| Formula | Space group | System | Method | Remark | Result |
|---|---|---|---|---|---|
| Zr3Ga | Pm-3n | - | DFT-r2SCAN | - | convex hull distance ΔE_hull 73 meV per atom; E_coh 5.30 eV per atom; electronic density of states at the Fermi level N(EF) 0.99 per eV per atom; Sommerfeld constant without mass enhancement 9.28 mJ/(mol K²); ρ_calc 6.85 g/cm^3 |
| PtB | P-3m1, no. 164 | - | DFT-PBEsol | - | entropy (298.15 K) 47.80 J/(mol K) |
| WNbGe2 | P-6m2 | - | PBEsol+DMFT | - | γel 6.556 mJ/(mol K²) |
| Mn6ZnGe | P-6m2, no. 187 | - | PBEsol+DMFT | - | γel 147.04 mJ/(mol K²) |
| Sr2SnSe4 | Ama2, no. 40 | - | r²SCAN, harmonic | - | first phonon band gap edge ratio from r2SCAN (upper/lower, 1 when there is no gap) 1.11; r2SCAN ZPE 22.3 meV per atom; r²SCAN-calculated S_vib at 298 K 301.7 J/(mol K) |
| FeCrN2 | I-42d, no. 122 | - | DFT-r2SCAN | - | convex hull distance ΔE_hull 71 meV per atom; E_coh 4.87 eV per atom; electronic density of states at the Fermi level N(EF) 0.28 per eV per atom; Sommerfeld constant without mass enhancement 2.64 mJ/(mol K²); ρ_calc 5.21 g/cm^3 |
| VMnFeAl | F-43m, no. 216 | - | DFT-r2SCAN | - | convex hull distance ΔE_hull 60 meV per atom; E_coh 4.29 eV per atom; electronic density of states at the Fermi level N(EF) 0.79 per eV per atom; Sommerfeld constant without mass enhancement 7.44 mJ/(mol K²); ρ_calc 5.88 g/cm^3 |
| In2VO5 | Pna21 | - | r²SCAN+U | - | Cv(50 K) 22.4 J/(mol K); Cv(100 K) 62.4 J/(mol K); Cv(200 K) 123.2 J/(mol K); Cv(298 K) 155.2 J/(mol K); Cv(600 K) 185.6 J/(mol K); Cv(1000 K) 194.4 J/(mol K) |
| Ti5Zn2C3 | R-3m, no. 166 | - | DFT-r2SCAN | - | convex hull distance ΔE_hull 44 meV per atom; E_coh 5.63 eV per atom; electronic density of states at the Fermi level N(EF) 0.39 per eV per atom; Sommerfeld constant without mass enhancement 9.2 mJ/(mol K²); ρ_calc 5.18 g/cm^3 |
| MgAlCrS4 | Imma | - | DFT-r2SCAN | - | Cv(50 K) 18.2 J/(mol K); Cv(100 K) 66.5 J/(mol K); Cv(200 K) 128.8 J/(mol K); Cv(298 K) 151.2 J/(mol K); Cv(600 K) 168.0 J/(mol K); Cv(1000 K) 172.2 J/(mol K) |
| NiCo3Ru | Cmcm | - | PBEsol+DMFT | - | γel 53.75 mJ/(mol K²) |
| AlSiCN | P3m1, no. 156 | - | PET-OMAD-S (machine-learned potential) | - | entropy (298.15 K) 39.512 J/(mol K) |
| LaCrAsO | P4/nmm | - | DFT-r2SCAN | - | convex hull distance ΔE_hull 0.0 meV per atom; E_coh 5.31 eV per atom; electronic density of states at the Fermi level N(EF) 0.51 per eV per atom; Sommerfeld constant without mass enhancement 4.84 mJ/(mol K²); ρ_calc 6.19 g/cm^3 |
| ordered Zr0.5Hf0.5N | P-6m2, no. 187 | - | DFT-PBEsol | - | lowest zone-center optical phonon frequency (negative if imaginary) 156.6 cm-1; average linear CTE at 300 K 5.766 ppm/K; α⊥c(300 K) 5.386 ppm/K; linear expansion coefficient α∥c at 300 K 6.526 ppm/K; average Grüneisen parameter at 300 K 1.713; Cp at 300 K 39.04 J/(mol K) |
| a-LaHfAlON (23.4 at.% La, 10.4 at.% Hf, 9.5 at.% Al, 29.5 at.% O and 27.2 at.% N) | - | - | r²SCAN+rVV10 | a learned potential made the glass | vibrational entropy at 300 K 2.78 k_B per atom; zero-point vibrational energy 61.3 meV per atom |
| K2Mg3S4 | P2/c, no. 13 | - | r²SCAN, harmonic, at constant volume | - | Cv (r2SCAN, harmonic, T = 298 K) 203.4 J/(mol K) |
| TiNiCuAl | F-43m, no. 216 | at a pressure of 8 GPa | PBEsol+DMFT | - | γel 5.136 mJ/(mol K²) |
| TiPd6Tl | P4/mmm, no. 123 | - | DFT-r2SCAN | - | convex hull distance ΔE_hull 0.0 meV per atom; E_coh 4.40 eV per atom; electronic density of states at the Fermi level N(EF) 0.31 per eV per atom; Sommerfeld constant without mass enhancement 5.76 mJ/(mol K²); ρ_calc 11.8 g/cm^3; heat of formation with spin-orbit effects included -0.481 eV per atom |
| Cr2VTe4 | C2/m, no. 12 | - | DFT-r2SCAN | - | convex hull distance ΔE_hull 2 meV per atom; E_coh 3.47 eV per atom; electronic density of states at the Fermi level N(EF) 0.33 per eV per atom; Sommerfeld constant without mass enhancement 5.39 mJ/(mol K²); ρ_calc 6.30 g/cm^3; heat of formation with spin-orbit effects included -0.505 eV per atom |
| TaNb2Au2 | I4/mmm, no. 139 | - | DFT-r2SCAN | - | convex hull distance ΔE_hull 5 meV per atom; E_coh 5.71 eV per atom; electronic density of states at the Fermi level N(EF) 0.69 per eV per atom; Sommerfeld constant without mass enhancement 8.10 mJ/(mol K²); ρ_calc 14.31 g/cm^3; heat of formation with spin-orbit effects included -0.201 eV per atom |
| Ca3NiPd2Pt6 | R-3m, no. 166 | - | DFT-r2SCAN | - | convex hull distance ΔE_hull 20 meV per atom; E_coh 5.19 eV per atom; electronic density of states at the Fermi level N(EF) 0.52 per eV per atom; Sommerfeld constant without mass enhancement 14.8 mJ/(mol K²); ρ_calc 12.11 g/cm^3; heat of formation with spin-orbit effects included -0.740 eV per atom |
| Cs2CdF5 | P4/mmm | - | DFT-r2SCAN | - | convex hull distance ΔE_hull 33 meV per atom; E_coh 3.30 eV per atom; electronic density of states at the Fermi level N(EF) 0.34 per eV per atom; Sommerfeld constant without mass enhancement 6.32 mJ/(mol K²); ρ_calc 4.27 g/cm^3 |
| NbCuZn | I4mm, no. 107 | - | DFT-r2SCAN | - | convex hull distance ΔE_hull 59 meV per atom; E_coh 4.00 eV per atom; electronic density of states at the Fermi level N(EF) 0.50 per eV per atom; Sommerfeld constant without mass enhancement 3.51 mJ/(mol K²); ρ_calc 8.55 g/cm^3 |
| HfPtCo2Ni2 | P-4m2, no. 115 | SL with (m, n) = (2, 2) | PBEsol+DMFT | - | γel 41.262 mJ/(mol K²) |